Simulation summary

DFT (r2SCAN) predicts that Cr3Pt [Cmcm] has a ρ$_{calc}$ of 10.20 g/cm³, a decomposition energy (negative if stable) of 118 meV per atom, a cohesive energy of the solid of 4.16 eV atom⁻¹ and a Fermi-level density of states of 0.80 per eV per atom.

DFT (PBEsol) gives the titanium sulfide TiS [P4/nmm] a ρ$_{calc}$ of 4.493 g/cm³, a mean distance to the closest neighbouring atom of 2.438 Å, a lattice constant a of 3.332 Å, a cell parameter along the c axis of 5.321 Å and a mean distance d$_{avg}$ of the 6 nearest atoms from the Ti site of 2.512 Å. When TiS (hexagonal, P63/mmc) is measured, the density is 4.46 g/cm³ (theoretical density).

DFT (r2SCAN) predicts that La$_{2}$MnNi$_{3}$ intermetallic [R$\bar{3}$m] has a ρ$_{calc}$ of 8.13 g/cm³, a decomposition energy (negative if stable) of 84 meV per atom, a cohesive energy of the solid of 4.36 eV atom⁻¹ and a Fermi-level density of states of 0.59 per eV per atom.

r²SCAN+rVV10 predicts that the cesium magnesium iron telluride CsMgFeTe$_{3}$ [Cmcm] has a ρ$_{calc}$ of 4.88 g/cm³, a decomposition energy (negative if stable) of 65 meV per atom and a cohesive energy of the solid of 3.25 eV atom⁻¹.

DFT (r2SCAN) gives cubic perovskite CsHgF3 [Pm-3m] a ρ$_{calc}$ of 6.72 g/cm³, a decomposition energy (negative if stable) of -15 meV per atom and a cohesive energy of the solid of 2.96 eV atom⁻¹.

r²SCAN+U+rVV10 predicts that K2LiFeCl6 [I4/mcm] has a ρ$_{calc}$ of 2.52 g/cm³.

r²SCAN+rVV10 gives MnHf2Te2 [I4/mmm] (no spin) a ρ$_{calc}$ of 9.93 g/cm³, a cohesive energy of the solid of 4.76 eV atom⁻¹ and a Fermi-level density of states of 0.394 per eV per atom.

r²SCAN+U gives CoScF6 [P21/c] a ρ$_{calc}$ of 3.36 g/cm³.